Calculated properties

Task: estimate the r2SCAN meta-GGA result for NiRhP (space group P4/nmm).
Answer: electron-phonon coupling parameter λep 0.16, share of the total EPC constant due to the three lowest-frequency phonon branches 47 %, superconducting critical temperature Tc 0.00 K, Tc (anisotropic) 0.00 K, Sommerfeld constant γ including the electron-phonon factor (1 + λ) 0.96 mJ/(K² mol of formula units) and electronic density of states N(EF) for both spin directions 0.12 per eV per atom